Computed values

Cu4CrSe4 [I-42m] by r²SCAN => vibrational free energy (50 K) 26 meV/atom, vibrational free energy (100 K) 21 meV/atom, vibrational free energy (200 K) -1 meV/atom, vibrational free energy (298 K) -35 meV/atom, vibrational free energy (600 K) -181 meV/atom, vibrational free energy (1000 K) -436 meV/atom